Computed values

InBeAsTe in R3m by r2SCAN+rVV10 -> density 5.31 g/cm³, energy above competing phases 39 meV/atom, cohesive energy 3.40 eV/atom
Zn4Mg3O7 in C2, neutral missing Mg atom (site 2 of 2), 28-atom cell by PBEsol+SOC -> net spin moment of the cell 1.998 μB, largest spin moment on one atom 0.304 μB, largest orbital moment on one atom, in size 0.007 μB
CaNi2O5 in Pmmn, (001) facet, terminated by 2 O, with Ca and O beneath, from the bulk band edges by DFT-HSE06 -> surface ionization energy 7.69 eV
Au11CaSi in C2/m by DFT-r2SCAN -> nearest neighbours (Au–Si) 2.46 Å, nearest neighbours (Au–Au) 2.74 Å, nearest neighbours (Ca–Au) 3.31 Å
CuKH3 in I4/mmm, on the lattice of KAuH3 by PET-OMat-S (machine-learned potential) -> shear modulus (Hill average) 7.58 GPa, Young's modulus (Hill average) 14.90 GPa, elastic constant C11 13.95 GPa, elastic constant C12 -2.63 GPa, elastic constant C13 0.76 GPa, elastic constant C33 19.17 GPa
VTiFrF6 in Imma by r2SCAN+U -> electrons per atom (filled shells, Ti 3d) 2.0, band centre from the valence band top (filled shells, Ti 3d) -4.73 eV, electrons per atom (filled shells, V 3d) 3.4, band centre from the valence band top (filled shells, V 3d) -1.10 eV, electrons per atom (filled shells, F 2p) 5.7, band centre from the valence band top (filled shells, F 2p) -6.88 eV
AlGa3Ta2 in C2/m by DFT-r2SCAN (remark: metallic, and in good metals electrons carry most of the heat) -> bulk over shear modulus 2.29, longitudinal sound speed 4.59 km/s, transverse sound speed 2.41 km/s, mean sound speed 2.69 km/s, Debye temperature 312 K, minimum lattice thermal conductivity 0.79 W/(m K)
GaNiAg2F8 in P2/m by r2SCAN+U -> gap slope with pressure -3.1 meV/GPa, computed gap slope with log volume 0.13 eV, computed least direct gap slope with log volume -1.47 eV, log moment slope with log volume -0.01, hydrostatic bulk modulus 40.8 GPa
Sc4MnLiS8 in Cm by DFT-r2SCAN -> computed band gap 0.34 eV
Ca2Pd2P in C2/c by DFT-r2SCAN -> resistivity times mean free path along worst axis 88.5 ×10⁻¹⁶ Ω m²
Al2GeSe in I-42d, interstitial Ge, in the growth that favours it most by r2SCAN with HSE06 band edges -> formation energy with Fermi level at valence band top (charge +3) 1.54 eV, formation energy with Fermi level at valence band top (charge +2) 1.20 eV, formation energy with Fermi level at valence band top (charge +1) 1.93 eV, formation energy with Fermi level at valence band top (charge 0) 2.95 eV, formation energy with Fermi level at valence band top (charge -1) 4.76 eV, formation energy with Fermi level at valence band top (charge -2) 6.27 eV
MoWS4 in P-6m2, antisite Mo on the W sublattice, in the growth that favours it most by r2SCAN+rVV10 with HSE06 band edges -> formation energy with Fermi level in mid gap -0.06 eV